Simulation summary

Nb1 O5 P1 (Pna2_1, no. 33)
functional: r²SCAN, for one domain at 0 K
abs(d33): 24.2 pC/N

zinc-blende ZnO
functional: r²SCAN, for one domain at 0 K
abs(d33): 0.0 pC/N